First-principles data

Compound  Symmetry  Functional  Remark  Result
ordered Hg0.5Zn0.5Se  Ima2, orthorhombic  r2SCAN meta-GGA  -  unit cell volume 832.4 Å³; number of atoms in the cell 32
BiSbF7  P1, triclinic  HSE06 hybrid DFT  -  conventional cell volume 329.8 Å³; number of formula units Z 2
SmScCo4  F-43m  MACE-MPA-0 (machine-learned potential)  -  cell volume V (Z = 4) 356.0 Å³
BaInAlTe4  P4/nbm, tetragonal  PET-MAD-S 1.6+D3(BJ) (machine-learned potential)  -  conventional cell volume (14 atoms) 516.3 Å³; volume per atom 36.88 Å³
InGa2P2Bi  Cm, monoclinic  SCAN+rVV10  -  volume of the unit cell (12 atoms) 300.3 Å³
Pb2SnSTe2  P-3m1, trigonal  PET-OMat-S (machine-learned potential)  -  unit cell volume 190.1 Å³; number of formula units Z 1; volume per atom 31.69 Å³
Zr2FeIn  P4/mmm, tetragonal  r2SCAN meta-GGA  doubtful: it relaxed to a cell whose proportions differ from the given one's by over 8%  conventional cell volume (Z = 1) 78.15 Å³
Cd5HgSeTe5  P1, triclinic  Stillinger-Weber (force field)  -  volume of the unit cell (12 atoms) 393.8 Å³